{"compound": "InGeSe", "space_group": "R-3m", "method": "r²SCAN+rVV10", "Δa/a_0 in percent at a ΔV/V_0 of 1%": 0.20, "percentage change in lattice constant c for a volume change of 1%": 0.59}